Within r2SCAN meta-GGA, TiTaCu2Si4 (P4mm) is found to have a field gradient Vzz (Ti) of -0.57 ×10²¹ V/m², a field gradient's asymmetry (Ti) of 0.00, a quadrupole coupling size (Ti) of 3.38 MHz, a highest NQR line (Ti) of 0.725 MHz, a field gradient Vzz (Ta) of -6.30 ×10²¹ V/m² and a field gradient's asymmetry (Ta) of 0.00. Y2RhGa2 (C2/m) was studied in r2SCAN meta-GGA, where its field gradient Vzz (Rh) equals -6.89 ×10²¹ V/m² and its field gradient's asymmetry (Rh) equals 0.30. Within r2SCAN meta-GGA, Y5Rh6Zn (Immm) is found to have a field gradient Vzz (Zn) of 1.31 ×10²¹ V/m², a field gradient's asymmetry (Zn) of 0.41, a quadrupole coupling size (Zn) of 3.86 MHz and a highest NQR line (Zn) of 1.12 MHz. Within r2SCAN meta-GGA, MgTaNi14 (P4/mmm) is found to have a field gradient Vzz (Mg) of 0.09 ×10²¹ V/m², a field gradient's asymmetry (Mg) of 0.00, a quadrupole coupling size (Mg) of 0.423 MHz, a highest NQR line (Mg) of 0.127 MHz, a field gradient Vzz (Ta) of -5.12 ×10²¹ V/m² and a field gradient's asymmetry (Ta) of 0.00. Within r2SCAN meta-GGA, Zr3RhPd2 (Cmmm) is found to have a field gradient Vzz (Rh) of 2.19 ×10²¹ V/m², a field gradient's asymmetry (Rh) of 0.32, a field gradient Vzz (Pd) of 2.47 ×10²¹ V/m², a field gradient's asymmetry (Pd) of 0.93, a quadrupole coupling size (Pd) of 39.4 MHz and a highest NQR line (Pd) of 10.5 MHz. Within r2SCAN meta-GGA, Sc6GeP2Se3 (C2/m) is found to have a field gradient Vzz (Ge) of 0.32 ×10²¹ V/m², a field gradient's asymmetry (Ge) of 0.96, a quadrupole coupling size (Ge) of 1.51 MHz, a highest NQR line (Ge) of 0.232 MHz, a field gradient Vzz (P) of -0.16 ×10²¹ V/m² and a field gradient's asymmetry (P) of 0.83. Within r2SCAN meta-GGA, NaLi3MnN3 (R-3) is found to have a field gradient Vzz (N) of 2.91 ×10²¹ V/m², a field gradient's asymmetry (N) of 0.30, a quadrupole coupling size (N) of 1.44 MHz and a highest NQR line (N) of 1.19 MHz. MgGa6Al5 (C2/m) was studied in r2SCAN meta-GGA, where its field gradient Vzz (Mg) equals 0.32 ×10²¹ V/m², its field gradient's asymmetry (Mg) equals 0.41, its quadrupole coupling size (Mg) equals 1.55 MHz and its highest NQR line (Mg) equals 0.452 MHz. TlRaIO6 (P312) was studied in r2SCAN meta-GGA, where its field gradient Vzz (Tl) equals 17.7 ×10²¹ V/m², its field gradient's asymmetry (Tl) equals 0.00, its field gradient Vzz (Ra) equals -22.7 ×10²¹ V/m², its field gradient's asymmetry (Ra) equals 0.00, its field gradient Vzz (I) equals 1.31 ×10²¹ V/m² and its field gradient's asymmetry (I) equals 0.00. vacancy-ordered double perovskite Tl2ZrCl6 (Fm-3m) was studied in r2SCAN+rVV10, where its field gradient Vzz (Tl) equals 0.00 ×10²¹ V/m², its field gradient Vzz (Zr) equals 0.00 ×10²¹ V/m², its field gradient Vzz (Cl) equals 2.69 ×10²¹ V/m², its field gradient's asymmetry (Cl) equals 0.00, its quadrupole coupling size (Cl) equals 5.32 MHz and its highest NQR line (Cl) equals 2.66 MHz. Within r2SCAN+U, BaCuV2O7 (Pnma) is found to have a field gradient Vzz (Ba) of -6.47 ×10²¹ V/m², a field gradient's asymmetry (Ba) of 0.68, a quadrupole coupling size (Ba) of 36.9 MHz, a highest NQR line (Ba) of 19.8 MHz, a field gradient Vzz (Cu) of -19.9 ×10²¹ V/m² and a field gradient's asymmetry (Cu) of 0.01. Within r2SCAN meta-GGA, Cu2ZrGe (Cmcm) is found to have a field gradient Vzz (Cu) of 1.32 ×10²¹ V/m², a field gradient's asymmetry (Cu) of 0.96, a quadrupole coupling size (Cu) of 7.01 MHz, a highest NQR line (Cu) of 4.01 MHz, a field gradient Vzz (Zr) of 2.64 ×10²¹ V/m² and a field gradient's asymmetry (Zr) of 0.75. SrRhPd2B (P4/mmm) was studied in r2SCAN meta-GGA, where its field gradient Vzz (Pd) equals -6.39 ×10²¹ V/m², its field gradient's asymmetry (Pd) equals 0.58, its quadrupole coupling size (Pd) equals 102 MHz, its highest NQR line (Pd) equals 28.9 MHz, its field gradient Vzz (B) equals -0.38 ×10²¹ V/m² and its field gradient's asymmetry (B) equals 0.00. Within r2SCAN meta-GGA, MgGaAlGe (R3m) is found to have a field gradient Vzz (Mg) of -0.90 ×10²¹ V/m², a field gradient's asymmetry (Mg) of 0.00, a quadrupole coupling size (Mg) of 4.32 MHz, a highest NQR line (Mg) of 1.30 MHz, a field gradient Vzz (Ga) of -3.96 ×10²¹ V/m² and a field gradient's asymmetry (Ga) of 0.00. Within r2SCAN meta-GGA, ScHfZr4 (Immm) is found to have a field gradient Vzz (Sc) of -1.01 ×10²¹ V/m², a field gradient's asymmetry (Sc) of 0.13, a quadrupole coupling size (Sc) of 5.36 MHz, a highest NQR line (Sc) of 1.15 MHz, a field gradient Vzz (Hf) of -0.82 ×10²¹ V/m² and a field gradient's asymmetry (Hf) of 0.72. Within r2SCAN meta-GGA, YScMg (I4mm) is found to have a field gradient Vzz (Y) of -1.58 ×10²¹ V/m², a field gradient's asymmetry (Y) of 0.00, a field gradient Vzz (Sc) of 0.29 ×10²¹ V/m², a field gradient's asymmetry (Sc) of 0.00, a quadrupole coupling size (Sc) of 1.55 MHz and a highest NQR line (Sc) of 0.333 MHz.